crystal & symmetry & system & method & result \\
\hline
tetragonal Al$_2$Mn$_2$LaC & No. 123 & neutral point defect $\mathrm{C_{Al}}$, 24-atom cell & DFT (LDA) & density of states within about 0.4 eV of the Fermi level 0.641 states/eV per atom; spin polarisation near the Fermi level -17.39 %; net spin moment of the cell 7.193 μB; largest spin moment on one atom 1.304 μB \\
orthorhombic Zr$_2$NbReS$_8$ & Imm2, no. 44 & ε_[001] = +1.5%, uniaxial & rVV10 & density of states within about 0.4 eV of the Fermi level 0.308 states/eV per atom; energy relative to the unstrained cell 1.677 meV/atom; uniaxial stress, positive in tension 1.799 GPa \\